First-principles data

formula	symmetry	theory	remark	result
NdSiO	C2/m	PBEsol	not the ground state	magnetic moment 0.00 μB per formula unit
U$_2$MgCs$_2$S$_6$	C2/m	r²SCAN+rVV10	-	magnetic moment per formula unit 4.00 μB